tetragonal Ba3Sc2Cu2O5S2 (space group I4/mmm); r2SCAN; ΔHf -2.7 eV/atom
As2Te0.722Se2.278 (space group C2/m), random alloy; r2SCAN+rVV10; ΔHf -0.1 eV/atom
NaAgPb2I6 (space group R3); r2SCAN+rVV10; ΔHf -0.8 eV/atom
trigonal PbSrSc4O8 (space group P-31m); LDA; ΔHf -3.2 eV/atom
Fe2AlSn (space group P-3m1); r2SCAN; ΔHf -0.1 eV/atom
tetragonal NaCuC2 (space group P4/mmm); PBEsol; ΔHf 0.4 eV/atom
Zr5Ti7O24 (space group P2); r2SCAN; ΔHf -3.5 eV/atom
Cs4K2Rb2Se3S (space group Fmm2); PET-MAD-S 1.6+D3(BJ) (machine-learned potential); ΔHf -1.3 eV/atom